DFT-r2SCAN run on K2B12H12 (potassium closo-dodecaborate) [Fm-3] finished: heat of formation = -0.41 eV atom⁻¹
DFT-HSE06 run on Sc2InYN4 [P2/m] finished: theoretical minimum direct energy gap = 1.877 eV